Computed values

| Crystal | Space group | Functional | Remark | Result | observed |
|---|---|---|---|---|---|
| MgFePd4Ga2 | P4/mmm | r2SCAN | - | energy above hull (E_hull) 56 meV/atom; cohesive energy (E_coh) 4.10 eV/atom; Fermi-level density of states 0.47 per eV per atom; unenhanced Sommerfeld coefficient γ 8.80 mJ/(mol K²); ρ_calc 9.22 g/cm^3 | - |
| NiIrGa | P3m1 | r2SCAN | - | energy above hull (E_hull) 34 meV/atom; cohesive energy (E_coh) 5.16 eV/atom; Fermi-level density of states 0.51 per eV per atom; unenhanced Sommerfeld coefficient γ 3.63 mJ/(mol K²); ρ_calc 13.82 g/cm^3; energy of formation including the spin-orbit interaction -0.278 eV/atom | - |
| La3Cu2B2N3 | I4/mmm | r2SCAN | - | energy above hull (E_hull) 87 meV/atom; cohesive energy (E_coh) 5.65 eV/atom; Fermi-level density of states 0.37 per eV per atom; unenhanced Sommerfeld coefficient γ 8.7 mJ/(mol K²); ρ_calc 6.90 g/cm^3 | - |
| SrGaSb | Pnma | r2SCAN+rVV10 | - | energy above hull (E_hull) 55 meV/atom; cohesive energy (E_coh) 3.38 eV/atom; Fermi-level density of states 0.06 per eV per atom; unenhanced Sommerfeld coefficient γ 0.39 mJ/(mol K²); ρ_calc 5.12 g/cm^3; energy of formation including the spin-orbit interaction -0.794 eV/atom | - |
| LaScMgPt2 | I-4m2 | r2SCAN | - | energy above hull (E_hull) 52 meV/atom; cohesive energy (E_coh) 5.26 eV/atom; Fermi-level density of states 0.73 per eV per atom; unenhanced Sommerfeld coefficient γ 8.65 mJ/(mol K²); ρ_calc 9.06 g/cm^3; energy of formation including the spin-orbit interaction -1.038 eV/atom | - |
| Ca4PtGa | C2/c | r2SCAN | - | energy above hull (E_hull) 62 meV/atom; cohesive energy (E_coh) 3.37 eV/atom; Fermi-level density of states 0.62 per eV per atom; unenhanced Sommerfeld coefficient γ 8.76 mJ/(mol K²); ρ_calc 3.97 g/cm^3; energy of formation including the spin-orbit interaction -0.544 eV/atom | - |
| SmAu3Al7 | R-3c | r2SCAN | 4f levels left out | energy above hull (E_hull) 5 meV/atom; Fermi-level density of states 0.18 per eV per atom; unenhanced Sommerfeld coefficient γ 4.6 mJ/(mol K²); ρ_calc 7.78 g/cm^3; energy of formation including the spin-orbit interaction -0.574 eV/atom | - |
| YbAuSi | Imm2 | r2SCAN | - | energy above hull (E_hull) 0.0 meV/atom; cohesive energy (E_coh) 4.19 eV/atom; Fermi-level density of states 0.52 per eV per atom; unenhanced Sommerfeld coefficient γ 3.69 mJ/(mol K²); ρ_calc 11.29 g/cm^3; energy of formation including the spin-orbit interaction -0.848 eV/atom | - |
| Sc4GeSe2 | Cmcm | r2SCAN | - | energy above hull (E_hull) 80 meV/atom; cohesive energy (E_coh) 4.90 eV/atom; Fermi-level density of states 0.65 per eV per atom; unenhanced Sommerfeld coefficient γ 10.78 mJ/(mol K²); ρ_calc 4.59 g/cm^3 | - |
| W4FeIr5 | P4/mmm | r2SCAN | - | energy above hull (E_hull) 31 meV/atom; cohesive energy (E_coh) 7.48 eV/atom; Fermi-level density of states 0.44 per eV per atom; unenhanced Sommerfeld coefficient γ 10.3 mJ/(mol K²); ρ_calc 19.96 g/cm^3; energy of formation including the spin-orbit interaction -0.256 eV/atom | - |
| EuPtSn | Pnma | r2SCAN | - | energy above hull (E_hull) 0.0 meV/atom; cohesive energy (E_coh) 4.73 eV/atom; Fermi-level density of states 0.69 per eV per atom; unenhanced Sommerfeld coefficient γ 4.86 mJ/(mol K²); ρ_calc 11.05 g/cm^3; energy of formation including the spin-orbit interaction -1.009 eV/atom | - |
| TmH3 | P-3c1 | r2SCAN | - | energy above hull (E_hull) 0.0 meV/atom; Fermi-level density of states 0.007 per eV per atom; unenhanced Sommerfeld coefficient γ 0.064 mJ/(mol K²); ρ_calc 8.05 g/cm^3 | TmH3 (hexagonal, P-3c1): density = 7.84 g/cm³ |
| ScPd5Se | P4/mmm | r2SCAN | - | energy above hull (E_hull) 30 meV/atom; cohesive energy (E_coh) 4.49 eV/atom; Fermi-level density of states 0.52 per eV per atom; unenhanced Sommerfeld coefficient γ 8.61 mJ/(mol K²); ρ_calc 9.47 g/cm^3 | - |
| CeCu4Al | Cmmm | r2SCAN | - | energy above hull (E_hull) 0.0 meV/atom; cohesive energy (E_coh) 4.12 eV/atom; Fermi-level density of states 0.67 per eV per atom; unenhanced Sommerfeld coefficient γ 9.48 mJ/(mol K²); ρ_calc 7.40 g/cm^3 | CeCu4Al (P6/mmm): Sommerfeld coefficient = 1999.8 mJ/(mol K²) (C/T below 1 K) |
| MgCu6Ga6 | Immm | r2SCAN | - | energy above hull (E_hull) 25 meV/atom; cohesive energy (E_coh) 3.37 eV/atom; Fermi-level density of states 0.29 per eV per atom; unenhanced Sommerfeld coefficient γ 9.0 mJ/(mol K²); ρ_calc 7.48 g/cm^3 | - |
| Hf3Ti4As4 | Immm | r2SCAN | - | energy above hull (E_hull) 97 meV/atom; cohesive energy (E_coh) 5.40 eV/atom; Fermi-level density of states 0.49 per eV per atom; unenhanced Sommerfeld coefficient γ 12.8 mJ/(mol K²); ρ_calc 8.86 g/cm^3; energy of formation including the spin-orbit interaction -0.918 eV/atom | - |
| CrMnZn | Imm2 | r2SCAN | - | energy above hull (E_hull) 0.0 meV/atom; cohesive energy (E_coh) 2.81 eV/atom; Fermi-level density of states 0.29 per eV per atom; unenhanced Sommerfeld coefficient γ 2.04 mJ/(mol K²); ρ_calc 6.70 g/cm^3 | - |
| Mg2Pd5Au5 | C2/m | r2SCAN | - | energy above hull (E_hull) 12 meV/atom; cohesive energy (E_coh) 3.82 eV/atom; Fermi-level density of states 0.29 per eV per atom; unenhanced Sommerfeld coefficient γ 8.3 mJ/(mol K²); ρ_calc 13.44 g/cm^3; energy of formation including the spin-orbit interaction -0.404 eV/atom | - |
| ScNi12B6 | R-3m | r2SCAN | - | energy above hull (E_hull) 20 meV/atom; cohesive energy (E_coh) 5.46 eV/atom; Fermi-level density of states 0.48 per eV per atom; unenhanced Sommerfeld coefficient γ 21.3 mJ/(mol K²); ρ_calc 7.36 g/cm^3 | - |
| YPdIn | Pnma | r2SCAN | - | energy above hull (E_hull) 29 meV/atom; cohesive energy (E_coh) 4.41 eV/atom; Fermi-level density of states 0.49 per eV per atom; unenhanced Sommerfeld coefficient γ 3.51 mJ/(mol K²); ρ_calc 7.84 g/cm^3 | - |
| Y8CP3S4 | R-3m | r2SCAN | - | energy above hull (E_hull) 23 meV/atom; cohesive energy (E_coh) 5.89 eV/atom; Fermi-level density of states 0.29 per eV per atom; unenhanced Sommerfeld coefficient γ 11.0 mJ/(mol K²); ρ_calc 4.59 g/cm^3 | - |
| Sr2Ag2BiP | P3m1 | r2SCAN+rVV10 | - | energy above hull (E_hull) 68 meV/atom; cohesive energy (E_coh) 3.45 eV/atom; Fermi-level density of states 0.017 per eV per atom; unenhanced Sommerfeld coefficient γ 0.24 mJ/(mol K²); ρ_calc 6.63 g/cm^3; energy of formation including the spin-orbit interaction -0.724 eV/atom | - |
| orthorhombic VIr | - | r2SCAN | - | energy above hull (E_hull) 0.0 meV/atom; cohesive energy (E_coh) 6.50 eV/atom; Fermi-level density of states 0.40 per eV per atom; unenhanced Sommerfeld coefficient γ 1.90 mJ/(mol K²); ρ_calc 14.86 g/cm^3; energy of formation including the spin-orbit interaction -0.601 eV/atom | - |
| Ba3Au4 | Immm | r2SCAN | - | energy above hull (E_hull) 2 meV/atom; cohesive energy (E_coh) 3.63 eV/atom; Fermi-level density of states 0.65 per eV per atom; unenhanced Sommerfeld coefficient γ 10.78 mJ/(mol K²); ρ_calc 8.93 g/cm^3; energy of formation including the spin-orbit interaction -0.785 eV/atom | - |